rhombohedral RbNa2P [R3m] / DFT (PBEsol) / unit-cell volume (hexagonal axes, 12 atoms): 381.8 Å³
monoclinic YAt2Br [C2/m] / r2SCAN+rVV10 / unit-cell volume: 683.8 Å³ / number of formula units Z: 4 / volume per atom: 42.74 Å³